According to r2SCAN+rVV10, IrTaO5 (space group P21/c) has a maximum magnetic moment on an individual atom of 0.29 μ_B, a magnetization of 0.00 T, an absolute spin polarisation at the Fermi level of 0.00 % and an energetic preference for ferromagnetism over the lowest-lying alternative ordering of -19 meV per magnetic atom.
According to DFT-r2SCAN, Ba6LiNb8O30Ru2 (space group No. 38) has an enthalpy of formation of -2.86 eV/atom.
According to DFT-PBEsol, Ag2Rh3Sb (space group No. 164) ((0001) plane strained biaxially by +2.4%) has a minimum optical phonon frequency ω_min at the Γ point (imaginary modes negative) of 73.94 cm-1.
At the DFT-HSE06 level, Fe3S (space group No. 82) shows a theoretical bandgap energy of 0.00 eV.
According to r2SCAN+rVV10, Ce3K3LiS8 (space group No. 166) has a ΔE_hull of 83 meV/atom, an atomization energy per atom of 4.61 eV/atom and a crystal density of 3.24 g/cm3.
At the MACE-MPA-0 (machine-learned potential) level, Mg6NiPd4Pt (space group No. 139) (remark: doubtful: it relaxed to a cell whose proportions differ from the given one's by over 8%) shows an atomic volume of 15.7 A^3/atom.
According to DFT-r2SCAN, Cs4GeO4 (space group No. 2) has a mean Bader effective charge Q_B of Cs of 0.82 e, a mean Bader effective charge Q_B of Ge of 2.32 e and a mean Bader effective charge Q_B of O of -1.40 e.
According to DD-RSH-CAM, the point defect N(O) in Li3O6SbZn2 (space group No. 12) (on the 8j site with fractional coordinates 0.23, 0.34, 0.74) has a donor level (+/0) above E_v of 2.07 eV, a donor level (+/0) below E_c of 4.28 eV, an acceptor level (0/−) above E_v of 3.18 eV and an acceptor level (0/−) below E_c of 3.18 eV.